First-principles data

Crystal & Symmetry & Method & Unit cell volume [Å³] & Number of atoms in the cell \\
\hline
half-Heusler IrHfSb & F$\bar{4}$3m & r2SCAN+rVV10 & 247.6 & 12 \\
NpPb$_{2}$Li$_{2}$O$_{6}$ & P$\bar{3}$ & r2SCAN+rVV10 & 173.6 & 11 \\